When electron carriers in MgBeSi2As4 (I-4) is calculated with HSE06 + SOC, the thermopower at 300 K for a doping level of 1e+18 cm⁻³ is -382 μV/K, the thermopower at 300 K for a doping level of 1e+19 cm⁻³ is -199 μV/K, the thermopower at 300 K for a doping level of 1e+20 cm⁻³ is -104 μV/K and the thermopower at 300 K for a doping level of 1e+21 cm⁻³ is -41 μV/K.
We ran r2SCAN+rVV10 on gallium bismuthide (P4/nmm) (remark: metallic, and in good metals electrons carry most of the heat) and found that its Pugh's ductility index (B/G) is 3.12, its longitudinal speed of sound is 2.32 km/s, its transverse speed of sound is 1.10 km/s, its average sound velocity is 1.24 km/s, its T_D is 122 K and its κ_L,min is 0.27 W/(m·K).
We ran r2SCAN on intermetallic ZrIn2 (I41/amd) and found that its one-dimensional rms displacement of Zr atoms at 0 K is 0.038 angstrom and its one-dimensional rms displacement of In atoms at 0 K is 0.038 angstrom.
When FrPdTe (C2/m) is calculated with r2SCAN+rVV10, the atomic volume is 36.5 Å^3/atom.